Within HSE06 + spin-orbit coupling, holes in the valence band of InAsTe3 in No. 11 is found to have a maximum S²σ/τ at 300 K of 21 ×10¹⁰ W/(m K² s), a maximum S²σ/τ at 600 K of 39 ×10¹⁰ W/(m K² s) and a maximum S²σ/τ at 900 K of 49 ×10¹⁰ W/(m K² s). Within r²SCAN, BaAgSi in Immm is found to have a Ba 5p electron count per atom (filled states) of 6.0, an occupied Ba 5p band center relative to the Fermi level of -13.77 eV, an Ag 4d electron count per atom (filled states) of 9.8, an occupied Ag 4d band center relative to the Fermi level of -5.12 eV, a Si 3p electron count per atom (filled states) of 3.6 and an occupied Si 3p band center relative to the Fermi level of -2.30 eV. anti-ThCr2Si2-type Ce2BiO2 in No. 139 was studied in r²SCAN, where its total magnetic moment per atom equals 0.34 μB/atom. Within r²SCAN, LaTaB4 in No. 191 is found to have a shear modulus of 204 GPa, a Young's modulus E of 459 GPa, a Poisson's ratio σ of 0.13, a crystallographic density Dx of 9.02 g/cm³, a bulk modulus of 205 GPa and a universal anisotropic index of 0.13. A freestanding sheet of In2S2Se in No. 166 (2-layer-thick film) was studied in r2SCAN+D3(BJ) (remark: doubtful: the cells may differ in a second way, such as a distortion that only some of them made, so their differences needn't come from the stated change), where its energy of cleavage equals 0.26 J/m2. Within r²SCAN, La2Ni4Ga3Sn in No. 115 is found to have a real dielectric function ε1(633 nm) of -6.2 and an imaginary part of the dielectric function at 633 nm of 15. V5Mo3 in No. 65 was studied in r²SCAN, where its single-crystal elastic constant C44 equals 21.8 GPa, its single-crystal elastic constant C55 equals 57.6 GPa and its single-crystal elastic constant C66 equals 103 GPa. Within HSE06 + spin-orbit coupling, holes in the valence band of Bi4SeS5 in No. 12 is found to have a maximum S²σ/τ at 300 K of 22 ×10¹⁰ W/(m K² s), a maximum S²σ/τ at 600 K of 47 ×10¹⁰ W/(m K² s) and a maximum S²σ/τ at 900 K of 58 ×10¹⁰ W/(m K² s).